Computed values

[r2SCAN] Cr2CAs [P6_3/mmc]: optical absorption per unit volume of a small spherical particle in water between 400 and 700 nm = 12 μm²/μm³, optical absorption per unit volume of a small spherical particle in water between 700 and 1350 nm = 3.5 μm²/μm³
[r2SCAN] Sc4Rh2AuIn [R-3m]: optical absorption per unit volume of a small spherical particle in water between 400 and 700 nm = 20 μm²/μm³, optical absorption per unit volume of a small spherical particle in water between 700 and 1350 nm = 9.8 μm²/μm³
[r2SCAN] Ca2Au9Sn [R-3m]: optical absorption per unit volume of a small spherical particle in water between 400 and 700 nm = 24 μm²/μm³, optical absorption per unit volume of a small spherical particle in water between 700 and 1350 nm = 3.6 μm²/μm³
[r2SCAN] Y5Ni2Te [I4/mcm]: optical absorption per unit volume of a small spherical particle in water between 400 and 700 nm = 21 μm²/μm³, optical absorption per unit volume of a small spherical particle in water between 700 and 1350 nm = 6.3 μm²/μm³
[r2SCAN] Hf3Mn2Cu [P4/mmm]: optical absorption per unit volume of a small spherical particle in water between 400 and 700 nm = 19 μm²/μm³, optical absorption per unit volume of a small spherical particle in water between 700 and 1350 nm = 7.6 μm²/μm³
[r2SCAN] Zr2GaBi3 [P-4m2]: optical absorption per unit volume of a small spherical particle in water between 400 and 700 nm = 8.6 μm²/μm³, optical absorption per unit volume of a small spherical particle in water between 700 and 1350 nm = 4.9 μm²/μm³
[r2SCAN] SrPdAl [Pnma]: optical absorption per unit volume of a small spherical particle in water between 400 and 700 nm = 27 μm²/μm³, optical absorption per unit volume of a small spherical particle in water between 700 and 1350 nm = 5.8 μm²/μm³
[r2SCAN] ZrTaRu2 [P4/mmm]: optical absorption per unit volume of a small spherical particle in water between 400 and 700 nm = 8.6 μm²/μm³, optical absorption per unit volume of a small spherical particle in water between 700 and 1350 nm = 6.4 μm²/μm³
[r2SCAN] LaNiCuGa [R3m]: optical absorption per unit volume of a small spherical particle in water between 400 and 700 nm = 22 μm²/μm³, optical absorption per unit volume of a small spherical particle in water between 700 and 1350 nm = 5.4 μm²/μm³
[r2SCAN] Rh7In3 [C2/m]: optical absorption per unit volume of a small spherical particle in water between 400 and 700 nm = 13 μm²/μm³, optical absorption per unit volume of a small spherical particle in water between 700 and 1350 nm = 3.0 μm²/μm³
[r2SCAN] Zr6AgBi2 [P-62m]: optical absorption per unit volume of a small spherical particle in water between 400 and 700 nm = 16 μm²/μm³, optical absorption per unit volume of a small spherical particle in water between 700 and 1350 nm = 4.7 μm²/μm³
[r2SCAN] Sc6MgTe2 [P-62m]: optical absorption per unit volume of a small spherical particle in water between 400 and 700 nm = 22 μm²/μm³, optical absorption per unit volume of a small spherical particle in water between 700 and 1350 nm = 6.5 μm²/μm³
[r2SCAN] Ba2CaAlSn2 [Ibam]: optical absorption per unit volume of a small spherical particle in water between 400 and 700 nm = 13 μm²/μm³, optical absorption per unit volume of a small spherical particle in water between 700 and 1350 nm = 4.9 μm²/μm³
[r2SCAN] CaLa5In6 [Cmmm]: optical absorption per unit volume of a small spherical particle in water between 400 and 700 nm = 18 μm²/μm³, optical absorption per unit volume of a small spherical particle in water between 700 and 1350 nm = 4.0 μm²/μm³
[r2SCAN] Mg4Zn2In5 [P2/m]: optical absorption per unit volume of a small spherical particle in water between 400 and 700 nm = 7.0 μm²/μm³, optical absorption per unit volume of a small spherical particle in water between 700 and 1350 nm = 1.0 μm²/μm³
[r2SCAN] ScAg7 [Fm-3m]: optical absorption per unit volume of a small spherical particle in water between 400 and 700 nm = 16 μm²/μm³, optical absorption per unit volume of a small spherical particle in water between 700 and 1350 nm = 3.3 μm²/μm³
[r2SCAN] Sc5Co4Rh [P4/mmm]: optical absorption per unit volume of a small spherical particle in water between 400 and 700 nm = 14 μm²/μm³, optical absorption per unit volume of a small spherical particle in water between 700 and 1350 nm = 5.9 μm²/μm³
[r2SCAN+rVV10] Au4InBi2Sb [I4/mmm]: optical absorption per unit volume of a small spherical particle in water between 400 and 700 nm = 7.2 μm²/μm³, optical absorption per unit volume of a small spherical particle in water between 700 and 1350 nm = 1.6 μm²/μm³
[r2SCAN] NiCu5Ga2 [Pbam]: optical absorption per unit volume of a small spherical particle in water between 400 and 700 nm = 21 μm²/μm³, optical absorption per unit volume of a small spherical particle in water between 700 and 1350 nm = 3.9 μm²/μm³
[r2SCAN] CoRuZnSn [F-43m]: optical absorption per unit volume of a small spherical particle in water between 400 and 700 nm = 22 μm²/μm³, optical absorption per unit volume of a small spherical particle in water between 700 and 1350 nm = 5.1 μm²/μm³
[r2SCAN] Mn2Pd3Pt [Cmmm]: optical absorption per unit volume of a small spherical particle in water between 400 and 700 nm = 12 μm²/μm³, optical absorption per unit volume of a small spherical particle in water between 700 and 1350 nm = 4.6 μm²/μm³
[r2SCAN] La2TiIr4Ga3 [P-4m2]: optical absorption per unit volume of a small spherical particle in water between 400 and 700 nm = 12 μm²/μm³, optical absorption per unit volume of a small spherical particle in water between 700 and 1350 nm = 4.8 μm²/μm³
[r2SCAN] MgHf5Zn6 [Immm]: optical absorption per unit volume of a small spherical particle in water between 400 and 700 nm = 13 μm²/μm³, optical absorption per unit volume of a small spherical particle in water between 700 and 1350 nm = 4.5 μm²/μm³
[r2SCAN] Zr6Zn23As [Fm-3m]: optical absorption per unit volume of a small spherical particle in water between 400 and 700 nm = 12 μm²/μm³, optical absorption per unit volume of a small spherical particle in water between 700 and 1350 nm = 4.7 μm²/μm³